Q: What does r2SCAN give for tetragonal vanadium diboride (VB$_{2}$) (I4$_{1}$/amd, #141)?
A: The cell volume is 93.00 Å³ and the number of formula units Z is 4.